First-principles data

PBE+rVV10L run on hexagonal LaZn3Si2 in P6/mmm finished: cell volume (6 atoms) = 109.5 Å³
r2SCAN run on tetragonal CaInAlSe4 in I-4 finished: cell volume (14 atoms) = 410.5 Å³
r2SCAN+rVV10 run on monoclinic Ag8Cd3Sn4WSe12S4 in Cm finished: cell volume (Z = 2) = 1704 Å³
r2SCAN run on orthorhombic PbSnO3 in Ima2 finished: cell volume (Z = 4) = 272.2 Å³